Simulation summary

crystal	symmetry	functional	volume of the conventional unit cell [Å³]	number of formula units Z
Zr4TiMg5	P4/mmm, tetragonal	r2SCAN meta-GGA	212.0	1